When Zn2MoO7Se [#4] is calculated with DFT-r2SCAN (remark: signs depend on the cell's orientation), the second-order nonlinear coefficient d16 is -1.10 pm/V, the second-order nonlinear coefficient d23 is -0.80 pm/V, the second-order nonlinear coefficient d22 is 0.30 pm/V and the second-order nonlinear coefficient d14 is 0.30 pm/V.